Calculated properties

Task: estimate the r2SCAN result for CuBr in P63/mmc.
Answer: E_hull 91 meV per atom, cohesive energy (E_coh) 2.90 eV/atom and mass density 5.35 g/cm3
Experiment gives CuBr (F-43m) a cohesive energy of 132.8 kcal/mol. Experiment gives CuBr (γ, F-43m) a density of 5.137 g/cm³ (289 K, pycnometry).

Q: What does r2SCAN give for MnSnS2 in R-3m?
A: The density of states at the Fermi level is 0.45 per eV per atom.

Q: What does r2SCAN give for InAsO4 in Cmcm?
A: The elastic stiffness constant C11 is 233 GPa, the elastic stiffness constant C12 is 63.9 GPa, the elastic stiffness constant C13 is 69.9 GPa, the elastic stiffness constant C22 is 85.7 GPa, the elastic stiffness constant C23 is 50.3 GPa and the elastic stiffness constant C33 is 141 GPa.

Task: estimate the r2SCAN result for Ag5Mg5Sr2 in Pmmm.
Answer: bulk modulus 47 GPa

Q: What does r2SCAN+U+rVV10 give for MnSnVO6 in P2/c?
A: The formation energy is -2.11 eV/atom.

Q: What does HSE06 give for Cs2SnCl4Br2 in I4/mmm?
A: The volume per atom is 35.3 Å3/atom.

Task: estimate the r2SCAN result for Ge3P4 in P-43m.
Answer: Pugh ratio (K/G) 1.32, v_l 5.69 km/s, transverse speed of sound 3.49 km/s, mean acoustic wave velocity 3.85 km/s, characteristic Debye temperature Θ 420 K and minimum lattice thermal conductivity κ_min 0.94 W/mK

Task: estimate the r2SCAN result for AlPtMn in P63/mmc.
Answer: J_s 1.04 T and P(E_F) -3 %

Q: What does r2SCAN+rVV10 give for YbPSe3 in R-3?
A: The modulus of elasticity in shear is 16 GPa and the tensile modulus is 40 GPa.

Q: What does r2SCAN+rVV10 with HSE06 band edges give for S_N in h-BN in P63/mmc?
A: The ZPL (h⁺ capture at q = 0) is 3.88 eV, the relaxation energy for hole capture in charge state 0 is 0.61 eV, the mean phonon energy of the q → q + 1 hole-capture transition with q = 0 is 97 meV, the lower-bound estimate of the Huang–Rhys parameter S for hole trapping in charge state 0 is 6.2, the classical hole capture barrier (q = 0) is 4.43 eV and the emission peak energy for radiative hole capture in charge state 0 is 3.27 eV.

Task: estimate the PBEsol result for Ru2Co5Ni3 in P3m1.
Answer: volume per atom 11.1 Å3/atom

Q: What does HSE06 give for Si on Ga's site next to interstitial H in CuAu-I ordered InGaAs2 in P-4m2 (an ordered alloy) (remark: Si_Ga–H_i(+2) can rearrange into a lower defect)?
A: The metastable ε(2+/1+) − E_v is 0.61 eV and the metastable E_c − ε(2+/1+) is 0.02 eV.